First-principles data

## KGa2Ge [P4/nmm]
r²SCAN+rVV10 results
volume of the conventional unit cell (Z = 4): 364.3 Å³
volume per atom: 22.77 Å³

## KCaPbNbO6 [F-43m]
DFT (PBEsol) results
volume of the conventional unit cell: 547.9 Å³
number of formula units Z: 4
volume per atom: 13.70 Å³

## La4Te3I [C2/m]
r2SCAN meta-GGA results
volume of the conventional unit cell (32 atoms): 1188 Å³

## RbCu3S2 [C2/m]
r²SCAN+rVV10 results
volume of the conventional unit cell (Z = 4): 436.6 Å³
volume per atom: 18.19 Å³

## MgY2Al [Fm-3m]
WC results
volume of the conventional unit cell (Z = 4): 386.6 Å³

## SrAl2O4 [P21]
r2SCAN meta-GGA results
volume of the conventional unit cell: 383.3 Å³
number of atoms in the cell: 28

## rutile-type RuO2
GFN1-xTB (tight binding) results
volume of the conventional unit cell: 63.36 Å³
number of formula units Z: 2

## AuGaSe2 [I-42m]
DFT (PBE) results
volume of the conventional unit cell: 393.2 Å³
number of formula units Z: 4